According to r2SCAN+rVV10, SnN2F2 [Cm] has an electron density of states mass of 1.5 m_e, an effective density of conduction states at 300 K of 4.5e+19 per cm³, a distance to the next conduction band of 1.10 eV, a hole mass of 2.3 m_e, a hole density of states mass of 7.0 m_e and an effective density of valence states at 300 K of 4.6e+20 per cm³. At the DFT-r2SCAN level, La2ZnGe3 [Fmmm] shows a width of hyperbolic range of 0.00 eV and a mean interband ε2 from 800 to 2500 nm of 42. According to DFT-r2SCAN, Au2In2Ga [P2_1/m] has a unscreened plasma energy of free electrons of 6.51 eV, a least unscreened plasma energy over polarisations of 5.28 eV, a lowest plasmon of 10.15 eV, a plasmonic quality −ε1/ε2 at 633 nm of 0.70, a sunlight absorbed by an opaque piece of 24 % and a daylight through a 10 nm film of 19 %. At the r2SCAN+rVV10 level, K5Se3 [I4/m] shows a density of 2.93 g/cm³, an energy above competing phases of -11 meV/atom and a cohesive energy of 2.85 eV/atom. According to r2SCAN+SOC, a neutral carbon vacancy in Ti4C2PSe [P-6m2] (32-atom cell) has a density of states within about 0.4 eV of the Fermi level of 0.439 states/eV per atom. At the DFT-r2SCAN level, Rh2TaGe [I4/mmm] shows a plasma frequency of 4.35 eV, a rms Fermi velocity of 4.53 ×10⁵ m/s, a resistivity times mean free path of 12.6 ×10⁻¹⁶ Ω m², a lowest plasma frequency of 4.17 eV, a highest plasma frequency of 4.69 eV and a resistivity times mean free path along best axis of 12.2 ×10⁻¹⁶ Ω m². According to r2SCAN+rVV10, K10O3Br4 [I4/mmm] has a distance to the next valence band of 0.00 eV. According to DFT-r2SCAN, zinc on the aluminum site neighboring an aluminum vacancy in alpha-aluminum(III) oxide [R-3c] (remark: Zn_Al–v_Al(+1) can rearrange into a lower defect; Zn_Al–v_Al(0) can rearrange into a lower defect; Zn_Al–v_Al can rearrange into a lower defect) has a transition level above valence band (+1/0) of 0.29 eV. At the PET-MAD, Reuss's bound at 300 K, on a structure that the potential relaxed and DFT didn't level, fluorite-type AuGa2 shows a bulk modulus of 84 GPa. According to HSEsol, AuGaS2 [Ibam] has a net moment of 0.00 μB per atom. At the the study of adsorption in the RPA (on RPBE's orbitals and r2SCAN+rVV10's structures) level, a (010) slab of CdZn2Te3 [Cc] (sites: 1) shows an adsorption energy of CO in the RPA of -0.11 eV. At the r2SCAN + spin-orbit coupling level, Th2CBr3 [C2/m] shows a r2SCAN gap with the coupling of 0.18 eV. According to r2SCAN+rVV10 with HSE06 band edges, a hydrogen interstitial in Hg4BeSe5 [I-4] (in the growth that favours it most) has a formation energy with Fermi level at valence band top (charge +1) of 0.66 eV and a formation energy with Fermi level at valence band top (charge 0) of 1.27 eV. At the DFT-r2SCAN level, quasi-skutterudite Sr3Rh4Sn13 [Pm-3n] shows an elastic constant (C11) of 133 GPa, an elastic constant (C12) of 47.4 GPa and an elastic constant (C44) of 30.1 GPa. According to DFT-PBEsol, Nb3Mo3RuIr [Pmm2] has a volume of 15.8 Å³ per atom. According to DFT-PBEsol, LiHg2BSe4 [I-4] has a calculated smallest direct gap of 0.827 eV. According to DFT-r2SCAN, Ru2SbAs3 [Pm] has a vibrational free energy (50 K) of 36 meV/atom, a vibrational free energy (100 K) of 34 meV/atom, a vibrational free energy (200 K) of 19 meV/atom, a vibrational free energy (298 K) of -6 meV/atom, a vibrational free energy (600 K) of -126 meV/atom and a vibrational free energy (1000 K) of -344 meV/atom. According to DFT-r2SCAN, AgZnScF6 [P-31c] has a volume of 14.3 Å³ per atom. At the DFT-r2SCAN level, a (100) slab of Ti8ON3 [Cmmm] shows a work function of 3.56 eV. According to r2SCAN+rVV10, HfZr2S6 [C2/m] has a shear modulus of 26.1 GPa, a Young's modulus of 63.7 GPa, a Poisson ratio of 0.22, a density of 4.50 g/cm³, a hydrostatic bulk modulus of 29.2 GPa and a universal anisotropy index of 5.4. According to DFT-r2SCAN, hafnium metal [Cm] has a density of 13.08 g/cm³, a cohesive energy of 6.23 eV/atom and a states at Fermi level of 0.96 per eV per atom. Measurements on Hf (P63/mmc) find a cohesive energy of 619.4 kJ/mol, or 6.42 eV per atom. Measurements on Hf (α, P63/mmc) find a density of 13.3 g/cm³. According to DFT-r2SCAN, BaLi2SiTe3Se [Cm] has an energy of formation of -1.14 eV per atom. At the DFT-r2SCAN level, InNbF6 [R-3m] shows a bulk over shear modulus of 3.16, a longitudinal sound speed of 2.65 km/s, a transverse sound speed of 1.25 km/s, a mean sound speed of 1.41 km/s, a Debye temperature of 163 K and a minimum lattice thermal conductivity of 0.44 W/(m K). At the r2SCAN+D3(BJ) level, 3R-moly disulfide (+2% uniaxial strain along [0001]) shows an energy relative to the unstrained cell of 0.714 meV/atom and a uniaxial stress, positive in tension of 0.841 GPa.